Simulation summary

We ran r²SCAN on Eu$_5$SiO$_4$Cl$_6$ (space group C2/c) and found that its electrons per atom (filled shells, Eu 5d) is 0.8, its band centre from the valence band top (filled shells, Eu 5d) is -6.17 eV, its electrons per atom (filled shells, Eu 4f) is 7.0, its band centre from the valence band top (filled shells, Eu 4f) is -0.24 eV, its electrons per atom (filled shells, Si 3p) is 0.9 and its band centre from the valence band top (filled shells, Si 3p) is -7.49 eV. When calcium-intercalated graphite (CaC$_6$) is calculated with HSE06 + SOC, the undoped Seebeck coefficient (a, 300 K) is -2 μV/K, the undoped Seebeck coefficient (a, 600 K) is -4 μV/K, the undoped Seebeck coefficient (a, 900 K) is -6 μV/K, the undoped Seebeck coefficient (c, 300 K) is 2 μV/K, the undoped Seebeck coefficient (c, 600 K) is 2 μV/K and the undoped Seebeck coefficient (c, 900 K) is 2 μV/K. When P21 HfZrO4(10-2) [ferroelectric hafnia (210)] on P21/c Mg3P2O8(011) is calculated with r²SCAN+rVV10 with HSE06 band edges, the valence offset (film less substrate) is 1.59 eV and the conduction offset (film less substrate) is 0.0645 eV. When Mn$_3$SnO$_6$ (space group Pc) is calculated with r²SCAN+U shifted to the HSE06 gap, the refractive index at long wavelengths is 2.28, the electronic permittivity is 5.21, the refractive index at 589 nm is 2.71, the birefringence at long wavelengths is 0.344, the birefringence at 589 nm is 0.994 and the onset of direct absorption at 1 per μm is 2.05 eV. We ran r²SCAN on the (111) face of Ba$_2$CaReO$_6$ (space group P$\bar{1}$) (Ca-terminated, with Ba beneath) and found that its work function is 2.47 eV. We ran r²SCAN+D3(BJ) on K4SeSO6 (space group P3m1) (-3% biaxial strain in the (0001) plane, other dimensions held) and found that its static dielectric constant is 6.3. We ran r²SCAN on La$_4$SiO$_2$ (space group Cmcm) and found that its electrons per atom (filled shells, O 2p) is 4.8 and its band centre from the Fermi level (filled shells, O 2p) is -4.82 eV. When a Co substitutional on Nd in KNdS$_2$ (space group R$\bar{3}$m) (optimal growth conditions for forming the defect) is calculated with r²SCAN+rVV10 with HSE06 band edges, the formation energy with Fermi level at valence band top (charge +4) is -0.20 eV, the formation energy with Fermi level at valence band top (charge +3) is 0.26 eV, the formation energy with Fermi level at valence band top (charge +2) is 0.82 eV, the formation energy with Fermi level at valence band top (charge +1) is 1.43 eV, the formation energy with Fermi level at valence band top (charge 0) is 2.28 eV and the formation energy with Fermi level at valence band top (charge -1) is 3.26 eV. We ran r²SCAN on Ta$_6$PdGa (space group Pm$\bar{3}$) and found that its volume is 17.3 Å³ per atom. We ran r²SCAN on La$_5$InSn$_3$ (space group P6$_3$/mcm) and found that its resistivity times mean free path along worst axis is 55.6 ×10⁻¹⁶ Ω m² and its spin polarisation of current is 5 %. When La$_3$BeScS$_7$ (space group P6$_3$) is calculated with r²SCAN, the depth of the self-trapped hole's level is 0.80 eV and the hole self-trapping energy is 0.05 eV. When KCaNb$_2$O$_6$F (space group Imma) is calculated with r²SCAN, the mean Bader basin volume (K) is 16.7 Å³, the mean Bader basin volume (Ca) is 12.3 Å³, the mean Bader basin volume (Nb) is 8.9 Å³, the mean Bader basin volume (O) is 14.2 Å³ and the mean Bader basin volume (F) is 14.9 Å³. When W18O49 (P2/m) is measured, the formation enthalpy is -13800 kJ/mol (monoclinic). When W18O49 (space group P2/m) is calculated with optB88-vdW, the formation energy is -2.38 eV per atom. When the (10$\bar{1}$0) face of Y$_3$NiIn$_5$ (space group P$\bar{6}$2m) (film 6.4 angstroms in thickness) is calculated with HSE (remark: doubtful), the density of states within about 0.2 eV of the Fermi level is 0.659 states/eV per atom. When VNi5Zn4 (space group P4/mmm) is calculated with r²SCAN, the reflectance (450 nm) is 48 %, the reflectance (550 nm) is 58 %, the reflectance (633 nm) is 62 % and the reflectance (650 nm) is 62 %. We ran r²SCAN+rVV10 on Al (111) bonded to LiCl (001) (remark: this method failed a lab check: a work of adhesion's change between two substrates) and found that its work of separation is 0.26 J/m², its work of adhesion (at most twice the metal's surface energy) is 0.26 J/m² and its contact angle is 138 degrees.